r2SCAN+rVV10 gives dysprosium oxide [P$\bar{3}$m1, no. 164] a unit cell volume (Z = 1) of 66.50 Å³.
SevenNet-l3i5 (machine-learned potential) predicts that silica [I4$_{1}$/amd, no. 141] has a unit cell volume (12 atoms) of 105.9 Å³.
PBEsol predicts that YZr$_{4}$N$_{6}$ [Cmcm, no. 63] has a unit cell volume (Z = 4) of 549.1 Å³.
r2SCAN gives WFeB [Pnma, no. 62] a unit cell volume (12 atoms) of 125.3 Å³.
PET-OMat-S (machine-learned potential) predicts that Zr$_{4}$RhGa [I422, no. 97] has a unit cell volume (Z = 2) of 240.5 Å³.
HSE06 gives Zr2Ru3Sn [P-3m1] a unit cell volume of 100.1 Å³ and a number of formula units Z of 1.
PBEsol gives Na2Pb2S3 [C2/m] a unit cell volume (Z = 2) of 395.5 Å³ and a volume per atom of 28.25 Å³.
PET-OMat-S (machine-learned potential) predicts that Ga$_{2}$Al$_{2}$P$_{3}$N [Fmm2, no. 42] has a unit cell volume (32 atoms) of 573.5 Å³.
r2SCAN+rVV10 predicts that U$_{2}$CN [I4$_{1}$/amd, no. 141] has a unit cell volume of 240.2 Å³, a number of formula units Z of 4 and a volume per atom of 15.01 Å³.
r2SCAN+U predicts that HfV$_{2}$O$_{6}$ [Pmn2$_{1}$, no. 31] has a unit cell volume of 193.0 Å³, a number of formula units Z of 2 and a volume per atom of 10.72 Å³.
PET-OMAD-S (machine-learned potential) predicts that MgBeSe$_{2}$ [P3m1, no. 156] has a unit cell volume of 85.08 Å³ and a number of formula units Z of 1.
r2SCAN+U predicts that MnRuF7 [P3m1] has a unit cell volume (Z = 1) of 141.7 Å³ and a volume per atom of 15.74 Å³.
PBE predicts that Li2YGa [Pmma] has a unit cell volume of 181.3 Å³ and a number of formula units Z of 2.
PBEsol gives Ta$_{4}$W$_{5}$ [I4/mmm, no. 139] a unit cell volume of 295.5 Å³ and a number of formula units Z of 2.
PBEsol predicts that Tl$_{2}$Ga$_{2}$SeTe$_{3}$ [Pma2, no. 28] has a unit cell volume of 453.9 Å³ and a number of formula units Z of 2.
PBE+D3(BJ) gives VWSe$_{2}$Te$_{2}$ [P3m1, no. 156] a unit cell volume (Z = 2) of 260.7 Å³.
r2SCAN gives Sr$_{4}$GdBiO$_{8}$ [P2/m, no. 10] a unit cell volume (Z = 1) of 223.7 Å³.
r2SCAN+U gives perovskite rubidium cobalt fluoride a unit cell volume (Z = 1) of 70.05 Å³ and a volume per atom of 14.01 Å³.
HSE06+D3(BJ) gives mercury telluride [Pnma, no. 62] a unit cell volume of 248.6 Å³ and a number of formula units Z of 4.
r2SCAN+rVV10 predicts that Ca$_{3}$HgI$_{8}$ [R$\bar{3}$m, no. 166] has a unit cell volume (hexagonal axes) of 1419 Å³ and a number of atoms in the cell of 36.
r2SCAN predicts that CaAlSi [I41md] has a unit cell volume (12 atoms) of 264.1 Å³.
BEEF-vdW gives cadmium germanium phosphide chalcopyrite a unit cell volume (16 atoms) of 374.8 Å³.
MACE-MPA-0 (machine-learned potential) predicts that MgSc3N [Cmmm] has a unit cell volume (Z = 4) of 374.4 Å³.
PET-MAD-S 1.6 (machine-learned potential) gives La$_{4}$H$_{11}$F [Cm, no. 8] a unit cell volume (32 atoms) of 399.2 Å³.